DFT results

With r2SCAN+rVV10, we obtain for Nb(110) deposited on TiN(001) a reversible work per unit area to separate the interface into two free surfaces of 2.83 J/m^2, a Wad (capped at 2γ_metal) of 2.83 J/m^2, a contact angle θ of 82 degrees and a vertical distance across the interface of 2.17 angstrom.
Calculations on LaAuZnGa2 (I-4m2, No. 119) with r2SCAN yield a magnitude of the Zn quadrupole coupling constant of 8.43 MHz, a frequency of the uppermost Zn NQR line of 2.53 MHz, a Vzz at the Ga nucleus of 1.68 ×10²¹ V/m², a quadrupole asymmetry parameter for gallium of 0.54, a magnitude of the Ga quadrupole coupling constant of 6.93 MHz and a frequency of the uppermost Ga NQR line of 3.63 MHz.
Calculations on Ca2RhIr3As4 (P-4m2, No. 115) with r2SCAN yield a D(EF) with spin-orbit interaction of 0.41 per eV per atom.
Calculations on BaMg2Ga2N4 (Cm, No. 8) with HSE06 yield an optical permittivity ε_opt of 5.48, a refractive index of 2.34, a n_max − n_min of 0.042, a sub-bandgap reflectance of 0.161 and an αel of 17.2 Å³ per formula unit.
With r2SCAN, we obtain for Y8RuAu2 (C2/m, No. 12) a calculated Eg^SOC of 0.00 eV.
Calculations on ordered Zr0.75Ti0.25Te3 (Cm, No. 8) with LDA (remark: doubtful: it includes the strain energy of another functional's geometry) yield a ΔE_mix vs. P21/m ZrTe3 and P21/m TiTe3 of 6.571 meV atom⁻¹.
Calculations on SrMgIn2 (Pnma) with r2SCAN yield a lightness in the CIE L*a*b* color space of 86, a CIELAB a* of -2, a CIELAB b* of 2 and a CIELAB chroma C* of 2.
Calculations on C28H26Mn2N4O10 (P-1, No. 2) with r2SCAN+rVV10 yield an elastic constant C24 of -1.7 GPa, an elastic constant C25 of 5.9 GPa, an elastic constant C26 of -7.6 GPa, an elastic constant C34 of -1.1 GPa, an elastic constant C35 of 6.4 GPa and an elastic constant C36 of -2.6 GPa.
Calculations on CeThS4 (P4/mmm, No. 123) with r2SCAN yield an elastic constant C11 of 123 GPa, an elastic constant C12 of 87.2 GPa, an elastic constant C13 of 51.5 GPa, an elastic constant C33 of 159 GPa, an elastic constant C44 of 17.1 GPa and an elastic constant C66 of 53.8 GPa.
With HSE06, we obtain for a substitutional phosphorus impurity at the sulfur site next to a substitutional tungsten impurity at the molybdenum site (P_S–W_Mo) in 2H-MoS2 (P6_3/mmc, No. 194) a pair binding energy for P_S¹⁻ + W_Mo⁰ -> (P_S-W_Mo)¹⁻ (> 0 is attractive) of -0.04 eV.
With r2SCAN-L, we obtain for CaMgCo4 (F-43m, No. 216) a net magnetic moment μ of 0.9 Bohr magnetons per atom.
With r2SCAN+rVV10, we obtain for Sr2CaIn2Sb4 (C2/m) (remark: metallic, and in good metals electrons carry most of the heat) a bulk/shear modulus ratio of 2.26, a compressional wave velocity of 3.30 km/s, a transverse acoustic velocity of 1.74 km/s, a Debye-averaged speed of sound of 1.95 km/s, a Debye temperature TD of 183 K and a minimum lattice thermal conductivity of 0.37 W/(m·K).